Simulation summary

When monoclinic Ta3NbC in C2/m, No. 12 is calculated with r2SCAN, the unit-cell volume is 312.4 Å³, the number of formula units Z is 4 and the volume per atom is 15.62 Å³.

When trigonal WTeMoO9 in P3m1, No. 156 is calculated with PBEsol, the unit-cell volume is 162.2 Å³ and the number of formula units Z is 1.

We ran PET-MAD-S 1.6 (machine-learned potential) on In2Ga3AlAs6 in Cm and found that its unit-cell volume (Z = 2) is 592.2 Å³.

When Sn4SeS3Te4 in Cm is calculated with r²SCAN+rVV10, the unit-cell volume is 685.6 Å³ and the number of atoms in the cell is 24.

When hexagonal ScTa3Zr2 in P-62m, No. 189 is calculated with r2SCAN, the unit-cell volume (Z = 1) is 122.8 Å³ and the volume per atom is 20.47 Å³.

When tetragonal MgRh4Al3 in P4/mmm, No. 123 is calculated with r2SCAN, the unit-cell volume (Z = 1) is 107.6 Å³.

When monoclinic Ti2Ta4N3 in Cm, No. 8 is calculated with r2SCAN, the unit-cell volume (18 atoms) is 232.0 Å³.

When tetragonal Ti2PdNiZn2In2 in P-4m2, No. 115 is calculated with r²SCAN+rVV10, the unit-cell volume (Z = 1) is 124.2 Å³ and the volume per atom is 15.52 Å³.

We ran rigid-ion Morse (force field) on trigonal ordered Mg0.5Zn0.5O in P3m1, No. 156 and found that its unit-cell volume (8 atoms) is 94.99 Å³ and its volume per atom is 11.87 Å³.

When orthorhombic K2Ni3S4 in Fmmm, No. 69 is calculated with r2SCAN, the unit-cell volume (36 atoms) is 752.0 Å³.

When monoclinic BaCoAlF7 in C2/c, No. 15 is calculated with PBE+U, the unit-cell volume (Z = 4) is 552.4 Å³.

We ran r²SCAN+rVV10 on Janus SnSeS in P3m1, No. 156 and found that its unit-cell volume (Z = 1) is 74.01 Å³.